## LaZn2NbN4 (P3121)
r2SCAN with independent particles and HSE06's gap, where absorption reaches 1 per μm results
remark: by direct transitions alone, 0.44 eV above the indirect gap
photon energy at which the absorption coefficient reaches 1 μm⁻¹: 3.36 eV

## monoclinic SrAuO$_2$ (C2/m), gap: HSE06, wavelength: 589, thickness: 500
r2SCAN with independent particles and HSE06's gap, where absorption reaches 1 per μm results
remark: by direct transitions alone, 0.26 eV above the indirect gap
photon energy at which the absorption coefficient reaches 1 μm⁻¹: 3.34 eV